DFT results

Q: What does DFT-PBEsol give for Ti8Ga4N (P4/mmm) (partner: MgO(001))?
A: The PBEsol work of adhesion W_ad with MgO(001) is 2.13 J m-2.